Calculated properties

| Compound | Space group | Theory | Optical dielectric constant (real part, 633 nm) | Imaginary dielectric function ε_2(633 nm) |
|---|---|---|---|---|
| FeMoRuZn | F4̄3m | r2SCAN | 7.8 | 29 |
| Ga₂Ni₄Sc₃ | C2/m | r2SCAN | 0.12 | 18 |
| Zr3TaSe8 | R-3m | r²SCAN+rVV10 | 6.4 | 16 |
| Se₂Ti₆Zn | P6̄2m | r2SCAN | -4.9 | 22 |
| Ca₃Zn₄Zr | P4/mmm | r2SCAN | -4.6 | 10 |
| AgCl₇CsPb₂ | I4̄m2 | r²SCAN+rVV10 | 3.4 | 0.82 |
| AsErPt | P6₃/mmc | r2SCAN | 2.5 | 14 |
| Pd₅Zn₃ | Pbam | r2SCAN | -8.7 | 18 |
| CInLa₂Y | P4/mmm | r2SCAN | 3.9 | 17 |
| RhSnBi | F-43m | r2SCAN | -5.0 | 23 |
| MgNi3Rh3P4 | P-6m2 | r2SCAN | 3.5 | 17 |
| delta-Pd2Al3 | P-3m1 | r2SCAN | -1.2 | 18 |
| CrFeRu₂ | P4/mmm | r2SCAN | -2.1 | 36 |
| Ga₂Nb₂S₆Ta | R32 | r²SCAN+rVV10 | 16 | 5.4 |
| AgPdZn₆ | P6̄m2 | r2SCAN | -11 | 5.6 |
| Au₂CuMg₄ | R3̄m | r2SCAN | -14 | 13 |